ZnBe2S3 (Fdd2), beryllium vacancy (V_Be), site 8a at 0 0 0.5
functional: r2SCAN with HSE06 band edges
remark: further charges may be stable
ZPL position for electron capture by a center of charge -1: 2.57 eV
relaxation energy E_rel (electron capture, initial charge -1): 0.43 eV
average phonon energy for electron capture in charge state -1: 52 meV
lower limit of the Huang-Rhys parameter for electron capture at q = -1: 8.3
classical activation energy for non-radiative electron capture by a centre of charge -1: 2.63 eV
photoluminescence peak energy for radiative recombination of a conduction-band electron with the defect in charge state -1: 2.13 eV

C13H13CuKN2O3S (P-1)
functional: r2SCAN+rVV10
bulk modulus B0: 16 GPa

CsRb2AlF6 (R-3m)
functional: r2SCAN
electron DOS mass mde: 0.64 m_e
effective DOS Nc (T = 300 K): 1.3e+19 per cm³
energy separation between the two lowest conduction bands: 1.96 eV
effective mass (holes): 15 m_e
hole DOS mass mdh: 29 m_e
effective valence band density of states (300 K): 4e+21 per cm³

RhCuB (Fdd2)
functional: r2SCAN
shortest Rh–B bond length: 2.03 Å
shortest Cu–B bond length: 2.16 Å

Nb2O2(SO4)3 (Pna2_1), oxygen vacancy (V_O), site 4a at 0.12 0.65 0.23
functional: r2SCAN with HSE06 band edges
number of unpaired electrons (q = +2): 0.00
number of unpaired electrons (q = +1): 1
number of unpaired electrons (q = 0): 2

SrLa2 (I4/mmm)
functional: vdW-DF3-opt2
calculated band gap: 0.0 eV

HfZr2TaSe8 (P2/m)
functional: r2SCAN+rVV10
remark: doubtful: it includes the strain energy of another functional's geometry
E_f: -1.4 eV atom⁻¹

BaAg2MgV2O8 (P-3), fluorine substitutional on oxygen (F_O), site 2d at 1/3 2/3 0.98, in equilibrium with the phases into which the crystal would decompose
functional: r2SCAN with HSE06 band edges
remark: further charges may be stable
formation energy E_f of the defect with charge 0 for a Fermi level at the top of the valence band: 2.00 eV

Ni2AgSn4 (R-3m)
functional: r2SCAN
bulk modulus B0: 91 GPa

Y3MgNi14 (R3m)
functional: r2SCAN
logarithmic derivative of the magnetic moment with respect to volume: 2.07
B: 151 GPa

B11 ZrAg
functional: r2SCAN
Zr 4d PDOS at EF (states/eV/Zr atom): 0.71
Ag 4d PDOS at EF (states/eV/Ag atom): 0.032

Ga2Ge2O4(CO3)2(O2) (C2)
functional: r2SCAN+rVV10
magnetic moment per atom: 0.0 μ_B/atom

dolomite-type SrSn(BO3)2 (R-3), electrons
functional: r2SCAN with spin–orbit coupling
Seebeck coefficient S at room temperature and doping concentration 1e+18 cm⁻³: -442 μV K⁻¹
Seebeck coefficient S at room temperature and doping concentration 1e+19 cm⁻³: -249 μV K⁻¹
Seebeck coefficient S at room temperature and doping concentration 1e+20 cm⁻³: -91 μV K⁻¹
Seebeck coefficient S at room temperature and doping concentration 1e+21 cm⁻³: -28 μV K⁻¹

SrCrF5 (P212121)
functional: r2SCAN+U
3d-projected electron count per Cr site in the occupied bands: 3.9
occupied Cr 3d band centre relative to the VBM: -2.05 eV
2p-projected electron count per F site in the occupied bands: 5.7
occupied F 2p band centre relative to the VBM: -3.59 eV

La2Zr3Zn2 (R3m), (11-20) surface, 5.1 Å film
functional: MACE-MPA-0 (machine-learned potential)
surface formation energy: 0.9 J/m2

SrMnSeO6 (P312)
functional: r2SCAN+U and HSE06
elastic constant C11: 261 GPa
elastic constant C12: 106 GPa
elastic constant C13: 61.0 GPa
elastic constant C33: 147 GPa
elastic constant C44: 47.5 GPa
elastic constant C15: -21.2 GPa